MnLiRbSe2 [#119] by r2SCAN+rVV10 → cell volume V 246.7 Å³, number of atoms in the cell 10, volume per atom 24.67 Å³
RuK4Sb3F24 [#47] by r2SCAN → volume of the conventional unit cell (Z = 1) 525.1 Å³
Au2Lu [#139] by r2SCAN → cell volume V (6 atoms) 118.7 Å³
LaScNi2Ga2 [P-3m1] by WC → unit cell volume (Z = 1) 107.0 Å³
Fe4Rb3Cl12 [#148] by r2SCAN+U → unit cell volume (hexagonal axes, 57 atoms) 1454 Å³, volume per atom 25.50 Å³
EuK2GeSe5 [#14] by HSE06 → volume of the conventional unit cell (Z = 4) 1080 Å³, volume per atom 29.99 Å³
Ge3SeTe2 [Immm] by PET-OMAD-S (machine-learned potential) → volume of the unit cell 291.8 Å³, number of formula units Z 2
tetragonal InTlTe2 [#140] by LDA → volume of the conventional unit cell (16 atoms) 493.0 Å³
Ni2HoGe2 [#139] by r2SCAN → unit-cell volume 157.3 Å³, number of atoms in the cell 10
Cu6NbVSe8 [P-42m] by r2SCAN → unit-cell volume 355.4 Å³, number of atoms in the cell 16
BiGaGe6O16 [Pmmn] by r2SCAN → unit cell volume 475.2 Å³, number of atoms in the cell 48
GaInTe2 [#123] by PBE → unit cell volume 114.9 Å³, number of atoms in the cell 4, volume per atom 28.73 Å³
Ag2AlGaS2Te2 [P1] by PET-MAD-S 1.6 (machine-learned potential) → unit-cell volume 205.4 Å³, number of atoms in the cell 8, volume per atom 25.67 Å³
CsCl-type CsBr [Pm-3m] by MS2 → cell volume V (2 atoms) 81.17 Å³
BaMgPtO3 [C2/m] by HSE06 → unit cell volume 354.1 Å³, number of atoms in the cell 24
Zr2Pr2O5S2 [#139] by MS-PBEl → unit cell volume 389.0 Å³, number of atoms in the cell 22, volume per atom 17.68 Å³
Al3AgY3 [#12] by r2SCAN → volume of the conventional unit cell (28 atoms) 665.6 Å³
Si2GeC [#115] by r2SCAN → cell volume V (Z = 1) 60.79 Å³
Na4LuLa3O4 [#107] by r2SCAN+D3(BJ) → cell volume 648.8 Å³, number of atoms in the cell 24
Mg3Sb2 [#12] by PET-OMAD-S (machine-learned potential) → volume of the unit cell 257.0 Å³, number of formula units Z 2, volume per atom 25.70 Å³
InGa3Al2Sb6 [Cm] by HISS+SOC → volume of the conventional unit cell 708.4 Å³, number of atoms in the cell 24
Co2FeB [#62] by PBEsol → unit cell volume (Z = 4) 146.5 Å³
Pt6Zn2Pb3Sb [Pm] by r2SCAN → cell volume (Z = 1) 239.0 Å³
Zr6BiSb [P-6m2] by PBE → volume of the unit cell 181.2 Å³, number of atoms in the cell 8
SnAl8 [#139] by PBEsol → cell volume V 313.8 Å³, number of formula units Z 2
AgLiTe [#216] by PBEsol → unit cell volume 274.8 Å³, number of formula units Z 4, volume per atom 22.90 Å³
Be2Sr4GeSi3O14 [#8] by r2SCAN → volume of the unit cell 610.6 Å³, number of formula units Z 2
ScMg2Ag2 [Cmmm] by r2SCAN → cell volume 207.6 Å³, number of atoms in the cell 10
AgPd5Al9 [R3] by EAM (force field) → conventional cell volume (hexagonal axes) 808.8 Å³, number of atoms in the cell 45
Ni4ReSc [#216] by HSE03 → conventional cell volume (24 atoms) 308.1 Å³
antiperovskite Sr3SnO [Pm-3m] by HSE06 → unit cell volume (5 atoms) 136.9 Å³
AgNO2 [Imm2] by rVV10 → unit cell volume 109.1 Å³, number of formula units Z 2